{"formula": "B1 holmium mononitride", "xc": "r²SCAN", "unit cell volume (8 atoms) [Å³]": 114.6}